Simulation summary

With DFT (PBEsol), we obtain for ordered Ta$_{3.5}$Nb$_{0.5}$Pt (Amm2) an energy of formation of -0.22 eV per atom. With r2SCAN+rVV10, we obtain for Li$_4$MnSn$_2$Se$_7$ (Cc) an energy of formation of -0.95 eV per atom.